DFT results

Sn3SiGeC3 [P3m1] | PET-OMat-S (machine-learned potential) | conventional cell volume 141.6 Å³ | number of formula units Z 1
ScInN2 [P4/mmm] | GGA-PBEsol | unit cell volume 47.54 Å³ | number of atoms in the cell 4 | volume per atom 11.88 Å³
defect chalcopyrite CdIn2Se4 [I-4] | PET-OMAD-S (machine-learned potential) | volume of the unit cell (14 atoms) 394.9 Å³
NiAg [P4/mmm] | EAM (force field) | unit-cell volume 29.09 Å³ | number of atoms in the cell 2 | volume per atom 14.54 Å³
Sn3PbSe2Te2 [Imm2] | r²SCAN | cell volume 492.8 Å³ | number of atoms in the cell 16 | volume per atom 30.80 Å³
AlVO4 [Cmcm] | HSE | conventional cell volume 258.5 Å³ | number of atoms in the cell 24
TaWSe4 [P-6m2] | rev-vdW-DF2 | unit cell volume 130.1 Å³ | number of atoms in the cell 6
NbW2Se6 [Cm] | r2SCAN+D3(BJ) | unit cell volume (Z = 2) 375.5 Å³ | volume per atom 20.86 Å³
antifluorite Rb2O [Fm-3m] | r²SCAN | volume of the conventional unit cell 307.4 Å³ | number of atoms in the cell 12
CoAuBi4 [C2/m] | rev-vdW-DF2 | conventional cell volume 300.0 Å³ | number of atoms in the cell 12
Cu3TiO4 [C2/m] | r2SCAN+U | cell volume V 189.8 Å³ | number of formula units Z 2
MgCdTe2 [Cm] | GGA-PBEsol | volume of the unit cell (16 atoms) 540.0 Å³ | volume per atom 33.75 Å³
Mn3Fe2Co2 [R3m] | GGA-PBEsol | cell volume V (hexagonal axes, Z = 3) 211.3 Å³
In4PAs2Sb [P-4m2] | GGA-PBEsol | unit cell volume 232.2 Å³ | number of atoms in the cell 8 | volume per atom 29.03 Å³
InGaPAs [Pm] | optB88-vdW | unit cell volume 202.5 Å³ | number of formula units Z 2 | volume per atom 25.32 Å³
PbSrTi2O6 [Fm-3m] | MACE-MPA-0 (machine-learned potential) | unit cell volume (Z = 4) 497.0 Å³
CeFe2H6 [Cmmm] | r²SCAN | cell volume 152.8 Å³ | number of formula units Z 2
Si4Ge3C [P-43m] | OFR2 | volume of the conventional unit cell (8 atoms) 143.4 Å³
Ba2TlSbO6 [I4/m] | rVV10 | unit cell volume (Z = 2) 312.4 Å³ | volume per atom 15.62 Å³
NiRh3Al4 [Im-3m] | GGA-PBEsol | cell volume (16 atoms) 206.0 Å³
rock-salt ZrC [Fm-3m] | PET-OMAD-S (machine-learned potential) | unit cell volume 101.7 Å³ | number of formula units Z 4
VCoB3 [Cmcm] | GGA-PBE | volume of the conventional unit cell 169.4 Å³ | number of atoms in the cell 20 | volume per atom 8.470 Å³
LiSn2S4 [Fd-3m] | r2SCAN+rVV10 | unit-cell volume (Z = 8) 1217 Å³ | volume per atom 21.73 Å³
MgSn2F6 [Pnnm] | GGA-PBE | unit-cell volume 382.1 Å³ | number of atoms in the cell 18 | volume per atom 21.23 Å³